Within PBEsol, AlB2-type calcium disilicide is found to have a density of states within about 0.4 eV of the Fermi level of 0.484 states/eV per atom, an elastic constant C11 of 81.97 GPa, an elastic constant C12 of 98.58 GPa, an elastic constant C13 of 30.64 GPa, an elastic constant C33 of 81.60 GPa and an elastic constant C44 of 44.46 GPa. An Au atom occupying an Ag lattice site in cubic AgNi₄Zr (F4̄3m, #216) (1 out of 4) was studied in MS0, where its density of states within about 0.4 eV of the Fermi level equals 0.615 states/eV per atom.